Crystal  Symmetry  Case  Method  Result
L12 ScAl$_{3}$  Pm$\bar{3}$m, #221  -  r2SCAN  atomic volume 17.0 Å³/atom
Rh/Rh(100) (T = 490 K, F = 0.03 ML/s)  -  -  PBE  terrace diffusion barrier 0.912 eV; barrier for diffusion down a step 1.21 eV
Li$_{4}$IrH$_{3}$  P$\bar{6}$m2, #187  -  r2SCAN  energy relative to the most stable decomposition products 30 meV per atom; total density of states (TDOS) at E$_{F}$ 0.16 per eV per atom
Ga$_{4}$SeS$_{3}$  Cm, #8  ultrathin sheet, layer number N = 1  PBE+D3(BJ)  cleaving energy 0.29 J/m2
Be$_{2}$Ir$_{4}$GaAl  R$\bar{3}$m, #166  -  PBEsol  atomic volume 12.3 Å³/atom
NaLiTeO$_{4}$  P2/c, #13  -  HSE06  theoretical E$_{g}$ 3.93 eV
rock-salt LaSb  Fm$\bar{3}$m, #225  -  r²SCAN+rVV10, fully quasi-harmonic  fully quasi-harmonic mean linear thermal expansivity at T = 300 K computed with r2SCAN 9.8 ×10⁻⁶ K⁻¹
BaAg4As2  R-3m  -  r2SCAN  crystal density 7.69 g/cm^3; atomisation energy per atom 3.15 eV atom⁻¹; total density of states (TDOS) at E$_{F}$ 0.084 per eV per atom